First-principles data

cadmium(II) selenide (CdSe) (I432), (411) face
functional: r2SCAN+rVV10
surface energy γ: 0.21 J/m^2

V3Ta2C4 (C2/m)
functional: r²SCAN
bulk elastic modulus: 265 GPa